FeGeMn2 [F-43m, #216] was studied in r2SCAN meta-GGA (remark: doubtful), where its unit cell volume (Z = 4) equals 201.6 Å³.
Nb [Fm-3m, #225] was studied in revPBE, where its volume of the unit cell (4 atoms) equals 75.80 Å³.
Within MEAM (force field), Fe5Mn3 [R32, #155] is found to have a unit-cell volume (hexagonal axes, Z = 3) of 293.4 Å³.
Within PET-OMat-S (machine-learned potential), Zn3SSeTe [Imm2] is found to have a unit cell volume (Z = 2) of 291.7 Å³.
Within r2SCAN meta-GGA, YZnGa [P63/mmc] is found to have a unit cell volume of 241.1 Å³, a number of atoms in the cell of 12 and a volume per atom of 20.09 Å³.
Within PET-OMAD-S+D3(BJ) (machine-learned potential), ordered In0.75Al0.25Te0.25Se0.75 [P3m1, #156] is found to have a volume of the unit cell (8 atoms) of 222.4 Å³.
Within r2SCAN meta-GGA, B4Mn3Mo [Pm, #6] is found to have a conventional cell volume (Z = 1) of 72.48 Å³.
AuSbTe [C2/c, #15] was studied in r2SCAN+rVV10, where its volume of the unit cell (24 atoms) equals 652.6 Å³.
Within DFT (PBEsol), IrZr [Cmcm, #63] is found to have a volume of the conventional unit cell (Z = 8) of 276.3 Å³.
Within r2SCAN meta-GGA, Ag3AlB8 [P6/mmm] is found to have a cell volume V (12 atoms) of 120.7 Å³.
Within CHGNet 0.3.0 (machine-learned potential), OSZn2 [Pmmn, #59] is found to have a unit cell volume of 112.5 Å³, a number of formula units Z of 2 and a volume per atom of 14.07 Å³.
Within r2SCAN+SOC, BaPt4In [F-43m] is found to have a conventional cell volume (Z = 4) of 472.8 Å³.
Within GFN1-xTB (tight binding), ordered In0.2Ga0.8N [R3m, #160] is found to have a unit cell volume (hexagonal axes) of 410.0 Å³, a number of atoms in the cell of 30 and a volume per atom of 13.67 Å³.
Within MACE-MPA-0 (machine-learned potential), Pb2AlTaO6 [Fm-3m] is found to have a conventional cell volume (Z = 4) of 501.7 Å³ and a volume per atom of 12.54 Å³.
Al2GaIn5N8 [Pm, #6] was studied in GFN1-xTB (tight binding), where its unit cell volume equals 245.8 Å³, its number of formula units Z equals 1 and its volume per atom equals 15.37 Å³.
Within r2SCAN meta-GGA, Al2CY6 [Fm-3m, #225] is found to have a unit-cell volume (36 atoms) of 914.4 Å³.
Within LAK, zincblende SeZn is found to have a unit cell volume of 190.8 Å³ and a number of atoms in the cell of 8.
Au2BaRh [R-3m, #166] was studied in DFT (PBEsol), where its unit cell volume (hexagonal axes, 12 atoms) equals 293.2 Å³.
MnNi5 [Cm, #8] was studied in r2SCAN meta-GGA, where its unit cell volume (12 atoms) equals 132.6 Å³.
GeMn2Ti [Fm-3m, #225] was studied in r2SCAN meta-GGA, where its unit cell volume (16 atoms) equals 224.2 Å³.
Within r2SCAN meta-GGA, AlGaO3 [R3c, #161] is found to have a unit cell volume (hexagonal axes, 30 atoms) of 272.0 Å³.
Nb4Zr [C2/m, #12] was studied in r2SCAN meta-GGA, where its volume of the unit cell (10 atoms) equals 189.0 Å³.
H4Li2Pt [I4/mmm, #139] was studied in r2SCAN+rVV10, where its conventional cell volume (14 atoms) equals 129.5 Å³.
Within DFT (PBEsol), FePtNiSi3 [Pmm2] is found to have a volume of the conventional unit cell of 80.81 Å³ and a number of atoms in the cell of 6.
Within r2SCAN meta-GGA, Ni2PtTa [Cmcm, #63] is found to have a unit cell volume (16 atoms) of 212.0 Å³.
AlHfS [P4/nmm, #129] was studied in PET-OMAD-S (machine-learned potential), where its unit cell volume equals 103.7 Å³ and its number of atoms in the cell equals 6.
AuGaHf [F-43m, #216] was studied in MS2, where its unit cell volume (Z = 4) equals 237.6 Å³ and its volume per atom equals 19.80 Å³.
Within mBEEF, Al4As3B2P3 [P3m1, #156] is found to have a cell volume (12 atoms) of 223.1 Å³.
Al2GaN3 [Imm2, #44] was studied in r2SCAN+D3(BJ), where its cell volume (12 atoms) equals 127.7 Å³.
Within r2SCANh, PSe15Zn16 [Cm, #8] is found to have a cell volume of 1443 Å³ and a number of formula units Z of 2.
YCu2Cl6 [P-1] was studied in r2SCAN+U+rVV10, where its cell volume equals 437.8 Å³, its number of formula units Z equals 2 and its volume per atom equals 24.32 Å³.
Within DFT-LDA, NiPt2 [Fm-3m, #225] is found to have a unit cell volume of 177.9 Å³ and a number of formula units Z of 4.